Computed values

Formula	Symmetry	Case	Functional	Result
VCuO₄	#74	-	r²SCAN+rVV10	shear modulus G 49.5 GPa; modulus of elasticity in tension 129 GPa; transverse contraction ratio 0.30; density 4.67 g/cm^3; bulk modulus under hydrostatic loading 74.7 GPa; universal anisotropy index A^U 9.7
Ge₃S₅Te	#156	-	rev-vdW-DF2	formation enthalpy -0.26 eV atom⁻¹
MgMn2(PO4)2	Amm2	-	r²SCAN+U	splitting between the top valence band and the next same-spin band 0.03 eV
AcScB₂O₆	#148	-	r2SCAN	ΔE_hull 9 meV per atom; E_coh 7.01 eV atom⁻¹; density 5.27 g/cm^3; formation energy per atom including spin-orbit coupling -3.310 eV atom⁻¹
barium tellurite	#62	-	r²SCAN shifted to the HSE06 gap	refractive index for 589 nm light polarised parallel to the a-axis 1.83; refractive index at 589 nm for light polarized along b 1.93; index of refraction for c-polarized light (589 nm) 1.96
Sr₄OSe₃	#123	-	PBEsol	bulk modulus B 48 GPa
bismuth telluride iodide	#156	conduction electrons	HSE06 with spin–orbit coupling	absolute Seebeck coefficient S(T = 900 K) at doping level N = 1e+18 cm⁻³ -128 uV/K; absolute Seebeck coefficient S(T = 900 K) at doping level N = 1e+19 cm⁻³ -258 uV/K; absolute Seebeck coefficient S(T = 900 K) at doping level N = 1e+20 cm⁻³ -137 uV/K
MgHg3Te4	P-43m	Ni on Mg's site, in the growth that favours it most	r²SCAN+rVV10 with HSE06 band edges	ΔHf (EF = E_VBM + Eg/2) 0.64 eV